Q: What does LDA give for Au<sub>2</sub>InGaSe<sub>4</sub> in I-42m, No. 121?
A: The formation energy per atom is -0.24 eV/atom.